Computed values

Formula  Space group  Functional  Real part of the dielectric function at 633 nm  ε″(633 nm)
HfNbGaC  P-3m1  DFT (r2SCAN)  7.1  19
Ti2NbSe6  C2/m  r²SCAN+rVV10  0.10  5.8